{"formula": "cubic Ag₃Ta", "sg": "#221", "xc": "PBE", "conventional cell volume [Å³]": 72.12, "number of atoms in the cell": 4}
{"formula": "monoclinic Cr₂P₅O₁₅", "sg": "#13", "xc": "r²SCAN+U", "conventional cell volume [Å³]": 540.3, "number of formula units Z": 2}
{"formula": "monoclinic ZnCd₃S₂Se₂", "sg": "#6", "xc": "PET-MAD-S 1.6 (machine-learned potential)", "conventional cell volume [Å³]": 203.5, "number of formula units Z": 1}
{"formula": "monoclinic Mn₂Li₃NaBr₄Cl₄", "sg": "#6", "xc": "MACE-MPA-0 (machine-learned potential)", "conventional cell volume [Å³]": 335.4, "number of formula units Z": 1, "volume per atom [Å³]": 23.96}
{"formula": "tetragonal BiPbAu", "sg": "#107", "xc": "r2SCAN", "conventional cell volume (6 atoms) [Å³]": 159.7}
{"formula": "BiRhF6", "sg": "R-3", "xc": "r2SCAN", "conventional cell volume (hexagonal axes, 24 atoms) [Å³]": 354.0}
{"formula": "orthorhombic NbHf₃O₈", "sg": "#65", "xc": "PBEsol", "conventional cell volume (24 atoms) [Å³]": 253.3}
{"formula": "monoclinic VSbO₅", "sg": "#11", "xc": "r²SCAN+rVV10", "conventional cell volume [Å³]": 162.3, "number of atoms in the cell": 14}
{"formula": "ThIrSi3", "sg": "I4mm", "xc": "PBEsol", "conventional cell volume [Å³]": 173.7, "number of atoms in the cell": 10}
{"formula": "monoclinic GaScO₃", "sg": "#12", "xc": "MACE-MPA-0 (machine-learned potential)", "conventional cell volume [Å³]": 242.6, "number of atoms in the cell": 20}
{"formula": "monoclinic NpAg₂O₄", "sg": "#12", "xc": "r²SCAN+U", "conventional cell volume (Z = 2) [Å³]": 208.2, "volume per atom [Å³]": 14.87}
{"formula": "orthorhombic Cu₄P₂O₉", "sg": "#62", "xc": "MACE-MPA-0 (machine-learned potential)", "conventional cell volume (60 atoms) [Å³]": 718.3}
{"formula": "monoclinic ZrHfSi₂", "sg": "#11", "xc": "PBE", "conventional cell volume [Å³]": 139.6, "number of formula units Z": 2}
{"formula": "tetragonal Sc₃S₄", "sg": "#139", "xc": "r2SCAN", "conventional cell volume [Å³]": 275.5, "number of formula units Z": 2}
{"formula": "monoclinic Nb₇TaHf", "sg": "#8", "xc": "r²SCAN+D3(BJ)", "conventional cell volume (18 atoms) [Å³]": 326.1}
{"formula": "tetragonal Tc₂NdSi₂", "sg": "#139", "xc": "r2SCAN", "conventional cell volume [Å³]": 178.1, "number of formula units Z": 2}